Computed values

compound	symmetry	functional	result
YSbI	No. 12	r2SCAN+rVV10	cell volume (Z = 4) 437.6 Å³; volume per atom 36.47 Å³
BaSe3	No. 113	SCAN	cell volume (Z = 2) 231.8 Å³